Computed values

formula & symmetry & method & volume of the unit cell [Å³] & number of atoms in the cell \\
\hline
MgZnCd2O4 & Pmmm, #47 & AM05 & 93.07 & 8 \\